Calculated properties

CrNaSe<sub>2</sub> (space group #160) by r²SCAN+SOC (remark: another spin order may be lower) => magnetic moment 3.00 μB/formula unit
BaLiBr<sub>3</sub> (space group #190) by r²SCAN => net moment 0.00 μB/formula unit
PaO<sub>5</sub>I (space group #31) by r²SCAN => magnetic moment 0.00 μB per formula unit
B<sub>2</sub>CS (space group #33) by r²SCAN => magnetic moment 0.00 μB/formula unit